hexagonal CePdCd (P-62m, no. 189)
functional: r²SCAN
energy above the hull (EAH): 0.0 meV per atom
cohesive energy of the solid: 3.71 eV atom⁻¹
DOS at the Fermi level: 0.88 per eV per atom
bare linear specific-heat coefficient γb: 6.24 mJ/(mol K²)
mass density: 8.54 g/cc

tetragonal CePd5Al2 (I4/mmm, no. 139)
functional: r²SCAN
energy above the hull (EAH): 0.0 meV per atom
cohesive energy of the solid: 4.85 eV atom⁻¹
DOS at the Fermi level: 0.53 per eV per atom
bare linear specific-heat coefficient γb: 10.00 mJ/(mol K²)
mass density: 9.30 g/cc
experiment: Sommerfeld coefficient = 56 mJ/(mol K²) (ZrNi2Al5 type)

tetragonal Ni3IrGa4 (I4/mmm, no. 139)
functional: r²SCAN
energy above the hull (EAH): 68 meV per atom
cohesive energy of the solid: 4.42 eV atom⁻¹
DOS at the Fermi level: 0.42 per eV per atom
bare linear specific-heat coefficient γb: 7.84 mJ/(mol K²)
mass density: 10.72 g/cc
formation energy with SOC: -0.355 eV atom⁻¹

Ca2Ni21B6 (Fm-3m)
functional: r²SCAN
energy above the hull (EAH): 40 meV per atom
cohesive energy of the solid: 5.01 eV atom⁻¹
DOS at the Fermi level: 0.60 per eV per atom
bare linear specific-heat coefficient γb: 40.9 mJ/(mol K²)
mass density: 7.77 g/cc

tetragonal MnCo3 (I4/mmm, no. 139)
functional: r²SCAN
energy above the hull (EAH): 146 meV per atom
cohesive energy of the solid: 4.32 eV atom⁻¹
DOS at the Fermi level: 0.62 per eV per atom
bare linear specific-heat coefficient γb: 5.88 mJ/(mol K²)
mass density: 8.21 g/cc

tetragonal IrPd2Zn5 (I4/mmm, no. 139)
functional: r²SCAN
energy above the hull (EAH): 42 meV per atom
cohesive energy of the solid: 3.23 eV atom⁻¹
DOS at the Fermi level: 0.25 per eV per atom
bare linear specific-heat coefficient γb: 4.64 mJ/(mol K²)
mass density: 11 g/cc
formation energy with SOC: -0.387 eV atom⁻¹

orthorhombic Zr2S (Pnnm, no. 58)
functional: r²SCAN
energy above the hull (EAH): 0.0 meV per atom
cohesive energy of the solid: 6.03 eV atom⁻¹
DOS at the Fermi level: 0.55 per eV per atom
bare linear specific-heat coefficient γb: 3.90 mJ/(mol K²)
mass density: 6.36 g/cc

tetragonal EuTa2O6 (P4/mmm, no. 123)
functional: r²SCAN
energy above the hull (EAH): 22 meV per atom
cohesive energy of the solid: 7.17 eV atom⁻¹
DOS at the Fermi level: 0.26 per eV per atom
bare linear specific-heat coefficient γb: 5.49 mJ/(mol K²)
mass density: 8.23 g/cc
formation energy with SOC: -3.261 eV atom⁻¹

ThPuP2 (R-3m)
functional: r²SCAN
energy above the hull (EAH): 0.0 meV per atom
cohesive energy of the solid: 5.67 eV atom⁻¹
DOS at the Fermi level: 0.23 per eV per atom
bare linear specific-heat coefficient γb: 2.12 mJ/(mol K²)
mass density: 9.12 g/cc
formation energy with SOC: -1.680 eV atom⁻¹

orthorhombic BiNb4Se8 (Imm2, no. 44)
functional: r²SCAN
energy above the hull (EAH): 98 meV per atom
cohesive energy of the solid: 4.54 eV atom⁻¹
DOS at the Fermi level: 0.38 per eV per atom
bare linear specific-heat coefficient γb: 11.6 mJ/(mol K²)
mass density: 6.45 g/cc
formation energy with SOC: -0.818 eV atom⁻¹

orthorhombic LiAcPu2N4 (Cmcm, no. 63)
functional: r²SCAN
energy above the hull (EAH): 0.0 meV per atom
cohesive energy of the solid: 5.22 eV atom⁻¹
DOS at the Fermi level: 0.20 per eV per atom
bare linear specific-heat coefficient γb: 3.84 mJ/(mol K²)
mass density: 10.96 g/cc
formation energy with SOC: -1.412 eV atom⁻¹

orthorhombic RhPd14In (Amm2, no. 38)
functional: r²SCAN
energy above the hull (EAH): 43 meV per atom
cohesive energy of the solid: 4.16 eV atom⁻¹
DOS at the Fermi level: 1.13 per eV per atom
bare linear specific-heat coefficient γb: 42.6 mJ/(mol K²)
mass density: 11.68 g/cc